{"compound": "Al5CoCu3Ni", "space_group": "P4mm", "method": "DFT (r2SCAN)", "unit cell volume [Å³]": 123.6, "number of atoms in the cell": 10}
{"compound": "Ca3O8Sn2Sr", "space_group": "Pm", "method": "DFT (PBEsol)", "unit cell volume [Å³]": 186.9, "number of atoms in the cell": 14}
{"compound": "CoPdTi2", "space_group": "P4/mmm", "method": "DFT (r2SCAN)", "unit cell volume (4 atoms) [Å³]": 57.66}
{"compound": "Ge2NiRuY", "space_group": "I-4m2", "method": "DFT (r2SCAN)", "unit cell volume (10 atoms) [Å³]": 166.9}
{"compound": "AlInNb2O8", "space_group": "P2", "method": "DFT (r2SCAN)", "unit cell volume [Å³]": 132.8, "number of formula units Z": 1, "volume per atom [Å³]": 11.07}
{"compound": "O8WZr3", "space_group": "P-4m2", "method": "r²SCAN+D3(BJ)", "unit cell volume (Z = 1) [Å³]": 129.5}
{"compound": "CsNbSe4Tl2", "space_group": "I222", "method": "r²SCAN+rVV10", "unit cell volume [Å³]": 559.0, "number of atoms in the cell": 16}
{"compound": "Pb2CoMnO6", "space_group": "R3", "method": "r²SCAN+U", "unit cell volume (hexagonal axes) [Å³]": 362.4, "number of atoms in the cell": 30, "volume per atom [Å³]": 12.08}
{"compound": "As2BIn5Sb4", "space_group": "P3m1", "method": "DFT (r2SCAN)", "unit cell volume [Å³]": 367.8, "number of atoms in the cell": 12}
{"compound": "AgGa4La2Pd3", "space_group": "P-4m2", "method": "DFT (r2SCAN)", "unit cell volume [Å³]": 199.7, "number of formula units Z": 1}
{"compound": "BeP2O6", "space_group": "P43212", "method": "PBE0", "unit cell volume [Å³]": 432.4, "number of atoms in the cell": 36}
{"compound": "Cd5MgO6", "space_group": "P3m1", "method": "DFT (PBE)", "unit cell volume [Å³]": 193.7, "number of formula units Z": 1, "volume per atom [Å³]": 16.14}